Simulation summary

Formula & Space group & Case & Theory & Remark & Result \\
\hline
MnInAlTe$_4$ & I$\bar{4}$, no. 82 & - & r²SCAN+rVV10 & - & bulk over shear modulus 1.99; longitudinal sound speed 3.15 km/s; transverse sound speed 1.73 km/s; mean sound speed 1.92 km/s; Debye temperature 178 K; minimum lattice thermal conductivity 0.36 W/(m K) \\
CaScPt$_2$Ga & I$\bar{4}$m2, no. 119 & - & r2SCAN meta-GGA & - & elastic constant (C11) 119 GPa; elastic constant (C12) 89.1 GPa; elastic constant (C13) 87.5 GPa; elastic constant (C33) 186 GPa; elastic constant (C44) 20.0 GPa; elastic constant (C66) 51.4 GPa \\
AgInW$_2$O$_8$ & C2/c, no. 15 & for T = 600 K & r2SCAN meta-GGA & - & median free path (heat carriers) 10 nm; median speed (heat carriers) 2.3 km/s; median lifetime (heat carriers) 4.0 ps \\
Ta2NbSe2S4 & Cm & - & r2SCAN meta-GGA & - & shear modulus 22 GPa; Young's modulus 56 GPa \\
Li2CaGeO4 & I-42m & - & r2SCAN meta-GGA & - & mean Bader charge (Li) 0.89 e; mean Bader charge (Ca) 1.60 e; mean Bader charge (Ge) 2.40 e; mean Bader charge (O) -1.45 e \\
Bi$_2$CdF$_{12}$ & P$\bar{1}$, no. 2 & - & r²SCAN+rVV10 & - & hole density of states mass 20 m_e; effective density of valence states at 300 K 2.3e+21 per cm³; distance to the next valence band 0.00 eV \\
Ba$_4$Zn$_3$Ga & Pmm2, no. 25 & - & r2SCAN meta-GGA & - & absorption of a small sphere in water (400 to 700 nm) 25 μm²/μm³; absorption of a small sphere in water (700 to 1350 nm) 5.9 μm²/μm³ \\
NpTi$_2$O$_6$ & C2/m, no. 12 & - & r²SCAN+U & - & largest atomic moment 2.60 μB \\
Na$_2$CuSbS$_4$ & I$\bar{4}$2m, no. 121 & - & HSEsol & - & lowest optical phonon at the zone centre (negative if imaginary) 70.84 cm⁻¹ \\
orthorhombic C3H5CdNO2S & P212121, no. 19 & - & r²SCAN+rVV10 and r²SCAN & - & electron Frohlich coupling 4.42; electron polaron binding 127 meV; hole Frohlich coupling 4.62; hole polaron binding 132 meV; mean longitudinal polar phonon 26 meV \\
BaAu2SiS4 & I222 & (010) surface & r2SCAN meta-GGA & - & surface energy 0.2 J/m² \\
Ag$_2$CdZrS$_4$ & I$\bar{4}$2m, no. 121 & -0.5% (100) biaxial strain & HSE06 hybrid DFT & - & calculated band gap 2.3 eV \\
MoPt2-type CrNi$_2$ & - & - & DFT (PBEsol) & - & volume 10 Å³ per atom \\
GaSnTe & R$\bar{3}$m, no. 166 & - & r²SCAN+rVV10 & - & volume 32 Å³ per atom \\
Ga3AlSb4 & Pm & - & PET-OMat-S+D3(BJ) (machine-learned potential) & without LO-TO splitting & highest zone-center phonon 316 cm⁻¹ \\
SrY$_2$In$_2$ & P4/mbm, no. 127 & - & r2SCAN meta-GGA & - & field gradient Vzz (In) -10.5 ×10²¹ V/m²; field gradient's asymmetry (In) 0.75; quadrupole coupling size (In) 196 MHz; highest NQR line (In) 31.2 MHz \\
HgCd$_2$Te$_2$Se & Cmc2$_1$, no. 36 & (110) facet & r²SCAN+rVV10 & - & surface semilocal electron affinity 4.87 eV; surface semilocal ionisation energy 5.46 eV \\
cubic BaTiO$_3$ & Pm$\bar{3}$m, no. 221 & - & r²SCAN with spin–orbit coupling & - & valence split off energy 0.018 eV; valence spin splitting 0.00 meV; valence spin splitting coefficient α 0.00 eV Å; conduction split off energy 0.032 eV; conduction spin splitting 0.00 meV \\
SrIn$_2$P$_2$ & P6$_3$/mmc, no. 194 & - & HSE06 hybrid DFT & - & calculated least direct gap 1.02 eV \\
KNp$_2$Te$_6$ & Immm, no. 71 & - & WC & doubtful: the k-mesh, or the interpolation on it, may be too coarse & largest spin moment on one atom 3.329 μB \\
monoclinic Cs3F6K2Rb & C2/m & - & r2SCAN meta-GGA & - & field gradient Vzz (Rb) 4.29 ×10²¹ V/m²; field gradient's asymmetry (Rb) 0.06; quadrupole coupling size (Rb) 13.9 MHz; highest NQR line (Rb) 6.94 MHz; field gradient Vzz (K) 1.18 ×10²¹ V/m²; field gradient's asymmetry (K) 0.05 \\
Cs$_3$GaP$_2$ & P2$_1$/c, no. 14 & - & r²SCAN+rVV10 & - & hole mass (along b) 2.8 m_e; hole mass (along c) 5.4 m_e; hole mass (normal to the bc plane) 35 m_e \\
VW$_2$ & C2/m, no. 12 & - & PET-OMat-S (machine-learned potential) & - & formation energy -0.1 eV per atom \\
Fe$_6$InGe & P4/mmm, no. 123 & - & PBEsol+DMFT & - & largest lasting moment of a d shell in the paramagnet 2.094 μB; largest instantaneous moment of a d shell 2.478 μB \\